Computed values

r²SCAN predicts that VNi [P4/mmm, no. 123] has a conventional cell volume (Z = 1) of 23.21 Å³.
RPBE predicts that CoP2 (cobalt diphosphide) [P21/c, no. 14] has a cell volume (Z = 4) of 160.0 Å³.